Computed values

1. MnRuSn (P21/m): DFT (r2SCAN) cell volume (Z = 4) 196.7 Å³, volume per atom 16.39 Å³